{"formula": "orthorhombic C3 Ti3 V1", "sg": "Cmcm, no. 63", "case": "(110) facet, terminated by TiC over TiC", "xc": "DFT-r2SCAN", "workfunction [eV]": 3.73}
{"formula": "monoclinic Au2 Ba5 Ir1", "sg": "C2/c, no. 15", "case": "193Ir Mössbauer spectrum", "xc": "DFT-r2SCAN", "isomer shift (IS) at the Ir site relative to Ir metal [mm/s]": 3.20}